Simulation summary

Q: What does PBEsol give for Mn₂Se₃ in #148?
A: The net moment is 0.00 μB/formula unit.

Q: What does r2SCAN+rVV10 give for V₁₃S₂₇ in #4 (remark: the magnetic order is undecided)?
A: The magnetic moment is 19.00 μB/formula unit.

Q: What does r2SCAN give for RhSn in Pnma?
A: The net moment is 0.00 μB/formula unit.

Q: What does r2SCAN+rVV10 give for CoAl₆ in #63?
A: The total magnetization per formula unit is 0.00 μ_B.

Task: estimate the r2SCAN+rVV10 result for TlReOCl₅ in #40.
Answer: net moment per formula unit 0.00 μB

Q: What does r2SCAN give for La₃SbN in #194 (remark: the magnetic order is undecided)?
A: The magnetic moment per formula unit is 0.57 μB.

Task: estimate the r2SCAN+U result for manganomanganic oxide in #63.
Answer: total spin moment 0.00 μB per formula unit

Q: What does HSEsol give for LuInN₂ in #141?
A: The net magnetic moment is 0.00 μB/formula unit.

Q: What does r2SCAN+rVV10 give for HgGeSe in #11?
A: The total magnetic moment is 0.00 μB per formula unit.

Q: What does r2SCAN+rVV10 give for Na₃SrEu₂Bi₃ in #38?
A: The magnetic moment is 0.00 μB/formula unit.

Q: What does PBE give for Sr₂RuNbO₆ in #124 (remark: another spin order may be lower)?
A: The total spin moment per formula unit is 0.63 μB.

Task: estimate the PBEsol result for V2MnIr2Ru in I4mm (remark: another spin order may be lower).
Answer: total spin moment 3.75 μB per formula unit

Q: What does WC give for GdLaO₃ in #156 (remark: other calculations of this phase find no net moment)?
A: The total magnetic moment per formula unit is 7.0 μB.

Task: estimate the r2SCAN+rVV10 result for LiWSbO₆ in #149.
Answer: total magnetization 0.00 μB per formula unit

Q: What does PBE give for MgFe2F6 in C2/m?
A: The total spin moment is 0.00 μB per formula unit.

Q: What does MS2 give for Pb₂CuWO₆ in #12 (remark: another spin order may be lower)?
A: The magnetic moment is 1.0 μB per formula unit.

Q: What does PBEsol give for CuCo₃Au₃In₃ in #156 (remark: another spin order may be lower)?
A: The total magnetization is 2.43 μB per formula unit.

Task: estimate the r2SCAN+U+rVV10 result for PbMnZrO₅ in #155 (remark: the magnetic order is undecided).
Answer: total magnetic moment 0.00 μB/formula unit

Q: What does r2SCAN give for Be15MoO16 in I-42m?
A: The total magnetic moment is 0.00 μB per formula unit.

Task: estimate the rVV10 result for MnC2N2SeS in Cm (remark: not the ground state).
Answer: magnetic moment per formula unit 5.00 μB

Task: estimate the r2SCAN result for Li₂CoOS in #51.
Answer: total spin moment 0.00 μB per formula unit

Q: What does r2SCAN give for ScAu₂Sn in #225?
A: The net magnetic moment is 0.00 μB per formula unit.

Task: estimate the HSE06 result for SnGe2Si in I-42d.
Answer: total magnetic moment 0.00 μB per formula unit

Task: estimate the PBE result for CuO in P6222.
Answer: magnetic moment 0.00 μB/formula unit

Q: What does r2SCAN give for Ta4Mn5Al in P4/mmm?
A: The net magnetic moment is 5.67 μB per formula unit.

Q: What does PBE give for dipotassium tetrachloroplatinate in #123?
A: The magnetic moment per formula unit is 0.00 μB.

Task: estimate the HSEsol result for BaLaVO₄ in #63 (remark: another spin order may be lower).
Answer: magnetic moment 2.00 μB/formula unit

Task: estimate the rMS-RPBEl result for CoGaGe in P4/nmm (remark: other calculations of this phase find no net moment).
Answer: total magnetic moment 0.55 μB/formula unit

Q: What does PBEsol give for SrMn2Sb2 in P-3m1 (remark: not the ground state)?
A: The net moment is 6.34 μB/formula unit.

Task: estimate the PBEsol result for CoAg in #11 (remark: another spin order may be lower).
Answer: net moment per formula unit 1.70 μB

Task: estimate the PBE0 result for Cu3Au-type ScPt₃.
Answer: magnetic moment per formula unit 0.25 μB

Task: estimate the r2SCAN+rVV10 result for Hf₄SiAsTe₃ in #160.
Answer: total magnetic moment 0.00 μB/formula unit